Simulation summary

- AgCu2PdF8 in C2/m: r2SCAN+U zz component of the Ag electric-field-gradient tensor in its principal axis system 18.2 ×10²¹ V/m², EFG asymmetry parameter η at the Ag site 0.22, zz component of the Cu electric-field-gradient tensor in its principal axis system -20.0 ×10²¹ V/m², EFG asymmetry parameter η at the Cu site 0.10, Cu NQCC (absolute value) 106 MHz, highest zero-field quadrupole resonance frequency of the Cu nuclei 53.2 MHz